Simulation summary

Task: estimate the r2SCAN+rVV10 result for the (011) surface plane of alpha-SnSe.
Answer: surface energy 0.4 J/m2

Q: What does r2SCAN meta-GGA give for Zr5In3S (space group P63/mcm)?
A: The In-site V_zz is 7.94 ×10²¹ V/m², the In quadrupolar asymmetry parameter η_Q is 0.47, the magnitude of C_Q(In) is 148 MHz, the position of the highest-frequency peak in the indium NQR spectrum is 24.2 MHz, the S-site V_zz is -3.12 ×10²¹ V/m² and the S quadrupolar asymmetry parameter η_Q is 0.00.